Calculated properties

When orthorhombic InTe2 (Cmcm, #63) is calculated with r2SCAN+rVV10, the electric field gradient (EFG) V_zz at indium nuclei is 3.78 ×10²¹ V/m², the η of the EFG at In is 0.16, the In quadrupolar coupling constant C_Q (absolute value) is 70.5 MHz and the highest ν_NQR(In) is 11.7 MHz. We ran r²SCAN on orthorhombic Mg3Sr2O5 (Immm, #71) and found that its average electron effective mass is 0.46 m₀. We ran r2SCAN+rVV10 with HSE06 band edges on the VN(100)/Mg2Si(110) interface (remark: this method failed a lab check: a barrier's change between two metals on one substrate) and found that its n-type barrier height is 0.135 eV and its p-type barrier height is 0.403 eV. We ran r2SCAN+D3(BJ) on rhombohedral Zr3N2 (R-3c, #167) and found that its mean atomic volume is 14 Å^3/atom. We ran r²SCAN on hexagonal In3Pd2CoMg3 (P-62m, #189) and found that its ρλ along the worst axis is 23.7 ×10⁻¹⁶ Ω m². We ran DFT-LDA on orthorhombic AlZn2Ca2 (Immm, #71) and found that its lowest ω_opt(Γ) (< 0 if imaginary) is 107.3 cm⁻¹. We ran r²SCAN on orthorhombic PdRhCo (Cmcm, #63) and found that its magnetic polarization J is 1.00 T and its spin polarization at the Fermi level is -55 %. When free holes in nitratine (NaNO3) is calculated with HSE06 with spin–orbit coupling (remark: The holes are so heavy that they may hop rather than move in bands, which the calculation assumes), the absolute Seebeck coefficient S(T = 300 K) at doping level N = 1e+18 cm⁻³ is 884 μV/K, the absolute Seebeck coefficient S(T = 300 K) at doping level N = 1e+19 cm⁻³ is 686 μV/K, the absolute Seebeck coefficient S(T = 300 K) at doping level N = 1e+20 cm⁻³ is 487 μV/K and the absolute Seebeck coefficient S(T = 300 K) at doping level N = 1e+21 cm⁻³ is 288 μV/K. We ran r2SCAN+rVV10 on rhombohedral Cu2Ba2Si (R-3m, #166) and found that its Ba 5p electron count per atom (filled states) is 6.0, its centre of gravity of the occupied Ba 5p states with respect to the Fermi energy is -14.45 eV, its Cu 3d electron count per atom (filled states) is 9.8, its centre of gravity of the occupied Cu 3d states with respect to the Fermi energy is -3.63 eV, its Si 3p electron count per atom (filled states) is 3.9 and its centre of gravity of the occupied Si 3p states with respect to the Fermi energy is -3.19 eV. When rhombohedral ordered Cd0.2Zn0.8Se0.2Te0.8 (R3m, #160) (under biaxial strain of -1.2% in the (10-10) plane) is calculated with Stillinger-Weber (force field), the strain-induced change in total energy is 2.245 meV/atom and the mean biaxial stress (tension positive) is -1.080 GPa. When free holes in spinel Sc2ZnO4 is calculated with HSE06 with spin–orbit coupling, the absolute Seebeck coefficient S(T = 300 K) at doping level N = 1e+18 cm⁻³ is 700 μV/K, the absolute Seebeck coefficient S(T = 300 K) at doping level N = 1e+19 cm⁻³ is 502 μV/K, the absolute Seebeck coefficient S(T = 300 K) at doping level N = 1e+20 cm⁻³ is 306 μV/K and the absolute Seebeck coefficient S(T = 300 K) at doping level N = 1e+21 cm⁻³ is 126 μV/K. We ran r²SCAN on orthorhombic AlMg14La (Amm2, #38) and found that its mean atomic volume is 24 Å^3/atom.